DFT results

| crystal | space group | method | calculated smallest direct gap [eV] |
|---|---|---|---|
| Rb2Ge2Se5 | C2/c | r²SCAN+rVV10 | 1.99 |